DFT results

formula	space group	functional	ordinary refractive index at 589 nm	refractive index along the c axis at 589 nm
MgZn2WO6	R3, No. 146	r2SCAN shifted to the HSE06 gap	2.20	2.16